Simulation summary

crystal  space group  method  empirical Vickers hardness estimate [GPa]  polycrystalline longitudinal elastic wave velocity v<sub>l</sub> [km s⁻¹]  transverse acoustic velocity v<sub>T</sub> in polycrystalline form [km s⁻¹]  elastic Debye temperature θ<sub>D</sub> [K]
In<sub>4</sub>P<sub>3</sub>Sb  No. 215  PET-OMAD-S (machine-learned potential)  4.172  4.288  2.331  256.5
In3GaP4  P-43m  PBEsol  5.475  5.054  2.790  321.0